Calculated properties

[rVV10] monoclinic AsSbTe3 in C2/m: lowest optical-branch frequency at the BZ center (negative for an imaginary mode) = -48.84 cm-1
[PET-OMat-S (machine-learned potential)] SrCo2In2 in I4/mmm, on the lattice of SrIr2In2: lowest optical-branch frequency at the BZ center (negative for an imaginary mode) = 76.26 cm-1
[PET-OMat-S (machine-learned potential)] CoNiZn2 in P4/mmm: lowest optical-branch frequency at the BZ center (negative for an imaginary mode) = 151.5 cm-1
[DFT-LDA] cubic ordered Cd0.75Hg0.25O in Pm-3m: lowest optical-branch frequency at the BZ center (negative for an imaginary mode) = 73.89 cm-1